DFT results

With DFT (LDA), we obtain for Ta2MoS4Se2 in P-6m2 a cell volume V of 171.6 Å³, a number of atoms in the cell of 9 and a volume per atom of 19.07 Å³. With DFT-PBEsol, we obtain for double perovskite Ba2ScTaO6 in Fm-3m a cell volume V of 551.8 Å³ and a number of atoms in the cell of 40. Calculations on K<sub>3</sub>NbS<sub>4</sub> in I-43m, No. 217 with DFT-r2SCAN yield a cell volume V (16 atoms) of 466.7 Å³ and a volume per atom of 29.17 Å³. With LAK, we obtain for CaAg<sub>5</sub>Mg in I-4m2, No. 119 a cell volume V of 303.1 Å³, a number of atoms in the cell of 14 and a volume per atom of 21.65 Å³. Calculations on Ag2InBS4 in I-4 with DFT-HSE06 yield a cell volume V of 324.0 Å³, a number of atoms in the cell of 16 and a volume per atom of 20.25 Å³. Calculations on Mo<sub>5</sub>Si in Cmmm, No. 65 with HISS yield a cell volume V (Z = 2) of 176.6 Å³. With DFT-r2SCAN, we obtain for CsRbAu<sub>2</sub> in C2/c, No. 15 a cell volume V of 1214 Å³ and a number of formula units Z of 8. Calculations on Ba2HfZrN4 in P4mm with DFT-r2SCAN yield a cell volume V of 144.7 Å³ and a number of formula units Z of 1.